Calculated properties

Within r2SCAN with dielectric-dependent hybrid r2SCAN band edges, a Si<sub>3</sub>N<sub>4</sub> gate dielectric on GaN(0001) (remark: a learned potential made the glass; this method failed its lab check) is found to have a VBO (GaN − Si<sub>3</sub>N<sub>4</sub>) of 0.26 eV and an IPE barrier Φ<sub>e</sub> of 5.06 eV. In the lab, the interface of GaN with Si3N4 shows a valence band offset of 0.6 eV (Si3N4's edge is the higher, MBE film, in situ XPS).
R-3m Ba2NF(0001) on P-3m1 La2O3(0001) was studied in r2SCAN+rVV10 with HSE06 band edges, where its VBO (Ba<sub>2</sub>NF − La<sub>2</sub>O<sub>3</sub>) equals 3.02 eV and its CBO (Ba<sub>2</sub>NF − La<sub>2</sub>O<sub>3</sub>) equals -0.42 eV.
AgPdSc<sub>2</sub> (space group Fm-3m, No. 225) was studied in r2SCAN (remark: metallic, and in good metals electrons carry most of the heat), where its electronic thermal conductivity κ<sub>e</sub> at 300 K estimated using the Wiedemann-Franz law equals 40 W/(m·K), its B/G equals 3.20, its longitudinal sound velocity equals 4.71 km s⁻¹, its transverse acoustic velocity equals 2.21 km s⁻¹, its mean acoustic wave velocity equals 2.49 km s⁻¹, its Debye temperature θ<sub>D</sub> equals 279 K and its minimum lattice thermal conductivity equals 0.72 W/(m·K).
Au<sub>2</sub>Ba (space group P6/mmm, No. 191) was studied in PET-OMAD-S (machine-learned potential), where its wavenumber of the lowest-lying optical phonon at the Brillouin zone centre (negative if imaginary) equals 54.06 cm^-1.
ZnCoSnO4 (space group Imma) was studied in r2SCAN+U shifted to the HSE06 gap, where its computed absorption onset relative to the band gap equals 1.30 eV, its photon energy hν at the 10 per micron onset of direct absorption equals 4.36 eV, its α<sub>dir</sub>(589 nm) equals 0.00 per μm and its ideal solar cell efficiency for a 0.5 μm thick absorber with direct absorption only equals 2.2 %.
CoCr<sub>4</sub>V<sub>5</sub> (space group P4/mmm, No. 123) was studied in r2SCAN, where its R at λ = 450 nm equals 59 %, its R at λ = 550 nm equals 57 %, its R at λ = 633 nm equals 55 % and its R at λ = 650 nm equals 54 %.
Ag2BiSnTe4 (space group P2/m) was studied in r2SCAN+rVV10, where its total DOS at the Fermi energy calculated with SOC equals 0.22 per eV per atom.
Within r2SCAN, ordered Mg<sub>0.5</sub>Zn<sub>0.5</sub>Se<sub>0.5</sub>S<sub>0.5</sub> (space group P3m1, No. 156) (at 300 K) is found to have a median mean free path of heat-carrying phonons of 100 nm, a median heat-carrier speed of 2.3 km s⁻¹ and a thermal-conductivity-weighted median phonon lifetime of 40 ps.
Within HSE06+D3, SnHfS<sub>2</sub>Se<sub>2</sub> (space group P-3m1, No. 164) is found to have a density ρ of 5.838 g/cm3, a mean NN distance of 2.594 Å, an a of 3.703 Å, a lattice constant c of 24.88 Å and a ⟨d⟩ from the Hf site to its 6 NNs of 2.602 Å.
Within r2SCAN, MgLa<sub>2</sub>BaO<sub>5</sub> (space group Immm, No. 71) is found to have a m<sub>e</sub>* of 0.92 m₀.
ReTl<sub>2</sub>Cl<sub>4</sub>F<sub>2</sub> (space group C2/m, No. 12) was studied in r2SCAN+rVV10, where its Re–F nearest-neighbor distance equals 1.96 Å, its Re–Cl nearest-neighbor distance equals 2.36 Å and its Tl–F nearest-neighbor distance equals 2.78 Å.
Pa<sub>2</sub>MnMgO<sub>8</sub> (space group C2, No. 5) was studied in r2SCAN shifted to the HSE06 gap, where its RI (long-wavelength limit) equals 2.35, its high-frequency dielectric constant equals 5.50, its real part of the complex refractive index at 589 nm equals 2.47, its long-wavelength Δn equals 0.102, its 589 nm birefringence equals 0.108 and its Abbe number (ν<sub>d</sub>) equals 14.
Within r2SCAN+U, PdCuSrF<sub>6</sub> (space group C2, No. 5) is found to have an avg. Bader vol. (Sr) of 17.8 Å3, an avg. Bader vol. (Cu) of 8.7 Å3, an avg. Bader vol. (Pd) of 15.1 Å3 and an avg. Bader vol. (F) of 15.5 Å3.
CaNi9Zn2 (space group P4/mbm) was studied in r2SCAN, where its DOS(E<sub>F</sub>) equals 0.60 per eV per atom.
GaTeF (space group Pnnm, No. 58) (at 300 K) was studied in r2SCAN+rVV10, where its frequency ω at which the normalized cumulative κ<sub>L</sub> reaches 50% equals 35 cm^-1 and its frequency ω at which the normalized cumulative κ<sub>L</sub> reaches 90% equals 86 cm^-1.
Within r2SCAN, Pt<sub>5</sub>Ta<sub>4</sub>Mg (space group P4/mmm, No. 123) is found to have a lightness (L*) of 82, a redness (a*) of 1, a CIELAB b* of 4 and a chroma C* of 4.
Within r2SCAN and r2SCAN+rVV10, Mg<sub>4</sub>Te<sub>3</sub>Se (space group P-4m2, No. 115) is found to have a high-frequency dielectric constant of 4.83, an ionic part of the relative permittivity of 2.32, an index of refraction of 2.20, a birefringence magnitude of 0.007, a normal-incidence reflectivity from ε<sub>∞</sub> of 0.140 and an α<sub>e</sub> of 33.6 Å³ per formula unit.
Within r2SCAN, SnIn<sub>3</sub>Zn<sub>4</sub>Ba<sub>2</sub> (space group P-4m2, No. 115) is found to have a bulk modulus of 46 GPa.
AgGeTe4 (space group P21/m) was studied in r2SCAN+rVV10, where its total DOS at the Fermi energy calculated with SOC equals 0.39 per eV per atom.
TlGeP (space group P3m1, No. 156) was studied in PET-OMat-S (machine-learned potential) (remark: without LO-TO splitting), where its ω<sub>max</sub>(Γ) equals 326 cm^-1.
Ag<sub>4</sub>Pd<sub>2</sub>Ba<sub>3</sub> (space group C2/m, No. 12) was studied in r2SCAN, where its Drude plasma energy ħΩ_p equals 3.68 eV, its Fermi velocity v<sub>F</sub> (rms) equals 6.52 ×10⁵ m/s, its product of electrical resistivity ρ and carrier mean free path λ equals 24.5 ×10⁻¹⁶ Ω m², its smallest intraband plasma frequency equals 2.81 eV, its maximum plasma frequency equals 4.11 eV and its figure of merit ρλ along the optimal transport axis equals 19.7 ×10⁻¹⁶ Ω m².
Ba3ZrSn2O9 (space group P-3m1) was studied in HSE06, where its high-frequency dielectric constant equals 4.09, its index of refraction equals 2.02, its birefringence magnitude equals 0.001, its normal-incidence reflectivity from ε<sub>∞</sub> equals 0.114 and its α<sub>e</sub> equals 26.1 Å³ per formula unit.
Ga<sub>2</sub>Mg<sub>3</sub>Ca<sub>2</sub> (space group C2/m, No. 12) was studied in r2SCAN, where its shear elastic modulus equals 24.1 GPa, its Young's modulus (Y) equals 60.1 GPa, its transverse contraction ratio equals 0.25, its density ρ equals 2.84 g/cm3, its bulk modulus equals 39.6 GPa and its A^U equals 0.72.
Within HSE06, Mo3As7 (space group Im-3m) is found to have a computed band gap of 0.00 eV.
GeO2 (space group I41/amd) was studied in vdW-DF3-opt1, where its wavenumber of the lowest-lying optical phonon at the Brillouin zone centre (negative if imaginary) equals 188.4 cm^-1.
Within r2SCAN, YCo2NiB (space group P4/mmm) is found to have a mean atomic spin moment of cobalt including its induced spin density of 0.94 μB.
AlTa<sub>3</sub> (space group Pm-3n, No. 223) was studied in r2SCAN, where its total DOS at the Fermi energy calculated with SOC equals 1.37 per eV per atom and its cohesion energy calculated with SO coupling equals 6.69 eV per atom.
CsKNaSb (space group P-3m1) was studied in r2SCAN+rVV10, where its ab-plane hole mass equals 2.1 m₀ and its hole effective mass along c equals 4.6 m₀.
the β-Mo<sub>2</sub>N(001)/cubic BeS(100) interface was studied in r2SCAN+rVV10 (remark: this method failed a lab check: work of separation), where its work of separation per unit area equals 1.77 J m-2.
Bi<sub>2</sub>CdK<sub>4</sub> (space group C222<sub>1</sub>, No. 20) was studied in r2SCAN+rVV10, where its Cd–Bi nearest-neighbor distance equals 2.72 Å, its K–Bi nearest-neighbor distance equals 3.51 Å and its K–Cd nearest-neighbor distance equals 3.58 Å.
Bi<sub>3</sub>Sr<sub>5</sub>F (space group I4/mcm, No. 140) was studied in r2SCAN+rVV10, where its conduction-band density-of-states effective mass equals 0.12 m₀, its N<sub>c</sub> at 300 K equals 1e+18 cm⁻³, its E<sub>CB2</sub> − E<sub>CB1</sub> equals 0.56 eV, its hole effective mass equals 0.39 m₀, its m<sub>dh</sub>* equals 0.73 m₀ and its N<sub>v</sub> at 300 K equals 1.5e+19 cm⁻³.
Within r2SCAN, CuRhO2 (space group P63/mmc) is found to have a mean Cu on-site force constant of 174 N/m, a mean Rh on-site force constant of 505 N/m and a mean O on-site force constant of 281 N/m.